- In1 N3 Sc2 [I4/mmm]: LDA unit cell volume 136.8 Å³, number of formula units Z 2
- Tc2Al2GeSi [Pc]: r2SCAN cell volume 164.6 Å³, number of formula units Z 2
- Hg3 Se4 Te2 Zn3 [P3m1]: PBEsol unit cell volume 329.5 Å³, number of formula units Z 1
- Cd2 Hg2 Se3 Te1 [P4̄m2]: PBEsol volume of the unit cell (8 atoms) 238.8 Å³
- As1 Fe4 P3 [Pm]: r2SCAN unit cell volume (8 atoms) 95.76 Å³, volume per atom 11.97 Å³
- KNa4F5 [C2/m]: r2SCAN+U cell volume (20 atoms) 269.6 Å³
- Br6 F3 Lu2 Y1 [C2/m]: PET-MAD-S 1.6+D3(BJ) (machine-learned potential) cell volume (24 atoms) 658.9 Å³, volume per atom 27.45 Å³
- B1 C1 Co2 Pt2 Y4 [I4/mmm]: PBEsol volume of the unit cell 349.9 Å³, number of atoms in the cell 20
- Ga2 Se1 Te1 [P6̄m2]: rev-vdW-DF2 unit-cell volume 221.4 Å³, number of formula units Z 2, volume per atom 27.68 Å³
- InTe [Fm-3m]: r2SCAN+D3(BJ) conventional cell volume 237.0 Å³, number of atoms in the cell 8
- CsAgIn2Te4 [C2/c]: r2SCAN+rVV10 cell volume (Z = 16) 4888 Å³
- Sc2InAl [Fm-3m]: r2SCAN volume of the unit cell 332.8 Å³, number of formula units Z 4, volume per atom 20.80 Å³
- Al1 Cd1 Sb1 Se1 [R3m]: PET-OMAD-S (machine-learned potential) conventional cell volume (hexagonal axes, 12 atoms) 341.9 Å³
- BiTiO3 [Cc]: r2SCAN+U+rVV10 unit-cell volume (Z = 8) 540.8 Å³
- Ge1 Hf2 O8 Si1 [Cmmm]: PBEsol cell volume 252.0 Å³, number of atoms in the cell 24
- As2 Li1 O7 Sc1 [C2]: PBE volume of the conventional unit cell (22 atoms) 285.4 Å³, volume per atom 12.97 Å³